We ran PET-OMat-S (machine-learned potential) on monoclinic Bi₂Ge₂STe₄ (Cm) and found that its cell volume is 583.9 Å³, its number of atoms in the cell is 18 and its volume per atom is 32.44 Å³. When C15H18Br3ClO3 (C2) is calculated with r²SCAN+rVV10, the unit cell volume is 1726 Å³ and the number of atoms in the cell is 160. We ran PET-OMat-S (machine-learned potential) on orthorhombic AgAuIn₂ (Amm2) and found that its unit cell volume is 175.3 Å³ and its number of atoms in the cell is 8. We ran PBE+D3 on B1 IRb and found that its cell volume V (8 atoms) is 416.4 Å³. We ran GGA-PBEsol on orthorhombic GeSiTi₂ (Pmn2₁) and found that its unit-cell volume is 120.8 Å³ and its number of formula units Z is 2. When tetragonal O₈ScTaTi₂ (I-4) is calculated with GGA-PBE, the volume of the unit cell is 253.9 Å³ and the number of atoms in the cell is 24. We ran r²SCAN on orthorhombic KNpO₄ (Cmmm) and found that its conventional cell volume (Z = 2) is 212.3 Å³ and its volume per atom is 17.69 Å³. When rock-salt CZr is calculated with r²SCAN+rVV10, the unit cell volume is 104.1 Å³ and the number of atoms in the cell is 8. When SrMg4 (I4/m) is calculated with r²SCAN+rVV10, the conventional cell volume is 278.4 Å³, the number of atoms in the cell is 10 and the volume per atom is 27.84 Å³. When zinc-blende SZn is calculated with GGA-PBE, the unit cell volume (Z = 4) is 161.4 Å³. We ran SevenNet-l3i5 (machine-learned potential) on rhombohedral BaBi₂Sc₂Se₇ (R32) and found that its volume of the unit cell (hexagonal axes, Z = 3) is 1542 Å³. We ran r²SCAN on monoclinic CaCs₂O₄Sn (P2/m) and found that its volume of the unit cell is 141.0 Å³ and its number of atoms in the cell is 8. We ran PET-OMAD-S (machine-learned potential) on CuGa3As2Se2 (P-4m2) and found that its cell volume (8 atoms) is 176.7 Å³ and its volume per atom is 22.09 Å³. We ran GGA-PBEsol on trigonal CrLaO₆Te (P-31c) and found that its unit-cell volume (Z = 2) is 238.5 Å³. We ran HSE on Sc2GaP (R-3m) and found that its cell volume (hexagonal axes) is 242.1 Å³ and its number of formula units Z is 3. When rhombohedral GeLi₂Mg₃Si (R3m) is calculated with r²SCAN, the volume of the conventional unit cell (hexagonal axes) is 387.2 Å³, the number of atoms in the cell is 21 and the volume per atom is 18.44 Å³. When hexagonal CN₂TaW₂ (P-6m2) is calculated with rVV10, the unit-cell volume (6 atoms) is 65.27 Å³. When W2S3Se (Cm) is calculated with PET-OMat-S+D3(BJ) (machine-learned potential), the unit cell volume (24 atoms) is 437.1 Å³ and the volume per atom is 18.21 Å³. When orthorhombic Ca₂SSe (Pmmn) is calculated with r²SCAN, the unit cell volume is 198.9 Å³ and the number of formula units Z is 2. We ran BEEF-vdW on orthorhombic In₄Se₃ (Pnnm) and found that its cell volume V is 856.8 Å³, its number of atoms in the cell is 28 and its volume per atom is 30.60 Å³. When tetragonal AgCaPdSn₂ (I-4m2) is calculated with r²SCAN, the unit-cell volume (Z = 2) is 236.6 Å³ and the volume per atom is 23.66 Å³. When orthorhombic KLaO₆Zr₂ (Amm2) is calculated with MACE-MPA-0 (machine-learned potential), the unit cell volume (Z = 2) is 294.8 Å³. We ran r²SCAN on NdPt3Al2 (P6/mmm) and found that its unit cell volume is 106.8 Å³ and its number of atoms in the cell is 6. When rhombohedral Al₈LaSr₃ (R3m) is calculated with r²SCAN, the conventional cell volume (hexagonal axes) is 833.0 Å³ and the number of formula units Z is 3. We ran GGA-PBEsol on tetragonal O₆Pb₂SnTi (P4/mmm) and found that its unit-cell volume (10 atoms) is 128.1 Å³ and its volume per atom is 12.81 Å³. When rhombohedral La₃SbSe₄Sr (R3) is calculated with r²SCAN+rVV10, the unit cell volume (hexagonal axes, 81 atoms) is 2360 Å³ and the volume per atom is 29.14 Å³. We ran PBE+SOC on trigonal C₂GeSi₃ (P3m1) and found that its cell volume V is 78.72 Å³ and its number of formula units Z is 1. When monoclinic ClGeI (P2₁/m) is calculated with r²SCAN, the volume of the conventional unit cell (6 atoms) is 222.4 Å³. We ran GGA-PBE on C15 LuRh₂ and found that its volume of the conventional unit cell (24 atoms) is 417.6 Å³. When tetragonal AgAlGaNaO₄ (I-4) is calculated with LDA, the volume of the conventional unit cell (16 atoms) is 198.1 Å³ and the volume per atom is 12.38 Å³. When orthorhombic HfNSc₂ (Immm) is calculated with PET-OMAD-S (machine-learned potential), the unit-cell volume (8 atoms) is 139.2 Å³. When tetragonal AsB₇N₆ (I-4m2) is calculated with GGA-PBEsol, the unit cell volume (Z = 2) is 199.2 Å³.